DFT results

[DFT-r2SCAN] Be2TiO4 (C2/c): cell volume (28 atoms) = 234.1 Å³
[PBEsol+U] TiGe2O6 (C2): cell volume = 272.7 Å³, number of atoms in the cell = 18